When AlSb (F-43m) (on the r2SCAN+rVV10 structure) is calculated with HISS, the theoretical band-gap energy is 2.0 eV. Experimentally, AlSb (F-43m) has a band gap of 1.6 eV (zincblende, 0 K).

When Zn2Cd3Te5 (I-4m2) is calculated with vdW-DF2, the minimum optical phonon frequency ω_min at the Γ point (imaginary modes negative) is 30.67 1/cm.